Calculated properties

DFT-HSE06 predicts that strontium calcium titanium oxide (SrCa2Ti2O7) (Cmc2_1) has a unit-cell volume (48 atoms) of 583.2 Å³. DFT-r2SCAN predicts that niobium beryllium boride (NbBeB) (I4_1md) has a unit cell volume of 120.7 Å³ and a number of atoms in the cell of 12. DFT-r2SCAN gives sodium lutetium titanium oxide (NaLuTi2O6) (Pmn2_1) a volume of the conventional unit cell (20 atoms) of 215.4 Å³. DFT-HSE06 gives NaGa3N3H (P3m1) a cell volume of 279.8 Å³ and a number of atoms in the cell of 24. DFT-PBE predicts that CaC2-type LaC2 has a unit cell volume of 102.4 Å³ and a number of formula units Z of 2. DFT-r2SCAN gives Ho2IrGe (Amm2) a unit cell volume (8 atoms) of 173.4 Å³ and a volume per atom of 21.67 Å³. DFT-PBEsol gives Ti3MoAlCo (Amm2) a cell volume V (Z = 4) of 349.9 Å³. r2SCAN+rVV10 gives Zn3STe2 (Imm2) a cell volume V of 299.0 Å³ and a number of atoms in the cell of 12. r2SCAN+D3(BJ) gives ordered NbS1.25Se0.75 (P3m1) a cell volume of 245.8 Å³, a number of atoms in the cell of 12 and a volume per atom of 20.48 Å³. r2SCAN+rVV10 predicts that Cs2PdICl5 (I4mm) has a unit cell volume of 541.6 Å³ and a number of atoms in the cell of 18. SevenNet-l3i5 (machine-learned potential) predicts that InN (P-6m2) has a cell volume (2 atoms) of 27.41 Å³. PBE+D3(BJ) gives B2NP (Cmm2) a cell volume V of 100.7 Å³ and a number of formula units Z of 2. DFT-r2SCAN gives sodium barium palladium hydride (NaBaPdH3) (P6_3/mmc) a unit cell volume (Z = 2) of 193.1 Å³ and a volume per atom of 16.09 Å³. DFT-PBE predicts that orthorhombic Cu3Ge has a unit cell volume (8 atoms) of 103.6 Å³ and a volume per atom of 12.94 Å³. DFT-r2SCAN gives the V-Ga compound V2Ga3 (P4/m) a unit cell volume of 140.3 Å³ and a number of atoms in the cell of 10. DFT-PBEsol predicts that InTlTeSe (Ima2) has a volume of the unit cell of 471.3 Å³ and a number of atoms in the cell of 16. GFN1-xTB (tight binding) predicts that Ga3AlN4 (P3m1) has a conventional cell volume of 102.5 Å³ and a number of formula units Z of 1. r2SCAN+U predicts that strontium manganese rhenium oxide (Sr6Mn5Re6O32) (R-3) has a volume of the conventional unit cell (hexagonal axes) of 2080 Å³ and a number of atoms in the cell of 147. DFT-r2SCAN gives Sr2CuAuO4 (C2/m) a cell volume V of 241.5 Å³ and a number of formula units Z of 2. rev-vdW-DF2 predicts that Bi2S2Se (R-3m) has a conventional cell volume (hexagonal axes, Z = 3) of 406.2 Å³ and a volume per atom of 27.08 Å³. r2SCAN+rVV10 predicts that rock-salt NbN has a volume of the unit cell (8 atoms) of 85.38 Å³. HSE06+D3 gives GeS (Imma) a unit cell volume of 214.9 Å³ and a number of atoms in the cell of 8. DFT-r2SCAN gives Bi3As5Se12 (Pm) a volume of the unit cell of 560.8 Å³, a number of formula units Z of 1 and a volume per atom of 28.04 Å³. DFT-HSE06 predicts that La3Al5O12 garnet has a unit cell volume of 1898 Å³ and a number of formula units Z of 8. GFN1-xTB (tight binding) gives InGa3N3Sb (P3m1) a cell volume V of 124.7 Å³ and a number of atoms in the cell of 8. DFT-PBE predicts that scandium indium aluminum nitride (ScIn2AlN4) (Fmmm) has a unit cell volume of 741.5 Å³, a number of formula units Z of 8 and a volume per atom of 11.59 Å³. DFT-HSE06 gives L21 TiPd2In a cell volume (16 atoms) of 261.8 Å³. DFT-PBE gives tantalum niobium phosphide (TaNb2P3) (Fdd2) a unit cell volume (48 atoms) of 765.1 Å³. DFT-r2SCAN predicts that Ca4C3 (P-1) has a volume of the unit cell of 152.0 Å³, a number of formula units Z of 1 and a volume per atom of 21.71 Å³. rev-vdW-DF2 predicts that the Zr-Nb-Mn compound ZrNbMn2 (P4/mmm) has a unit cell volume (Z = 1) of 59.92 Å³. DFT-PBEsol predicts that YSc2In2N5 (R3m) has a unit cell volume (hexagonal axes) of 370.5 Å³ and a number of atoms in the cell of 30. DFT-HSE06 predicts that In3PTe2 (I4/mmm) has a cell volume V (12 atoms) of 322.2 Å³.